compound; symmetry; functional; remark; result
AlAuV4C2; P-6m2; MACE-MPA-0 (machine-learned potential); -; "cell volume V 99.33 Å³; number of atoms in the cell 8"
Pt12PdCr3; P4/mmm; DFT-r2SCAN; -; "cell volume V 238.9 Å³; number of formula units Z 1; volume per atom 14.93 Å³"
BiTi2Sb3; Fmm2; DFT-r2SCAN; -; "cell volume V (Z = 4) 535.7 Å³; volume per atom 22.32 Å³"
Ga2Si2S5O; Cm; r²SCAN+D3(BJ)-ATM; -; "cell volume V 359.7 Å³; number of formula units Z 2; volume per atom 17.99 Å³"
Ta4Ti3ZrSi4; Amm2; DFT-PBEsol; doubtful: it relaxed to a cell whose proportions differ from the given one's by over 8%; "cell volume V 399.1 Å³; number of formula units Z 2; volume per atom 16.63 Å³"
AlAuFeTa; F-43m; mBEEF; not the ground state; cell volume V (Z = 4) 240.1 Å³
CaAgO2; Cmme; r²SCAN+rVV10; -; "cell volume V 209.3 Å³; number of atoms in the cell 16"
GaBAs2; R3m; SevenNet-0 (machine-learned potential); -; "cell volume V (hexagonal axes) 218.6 Å³; number of formula units Z 3"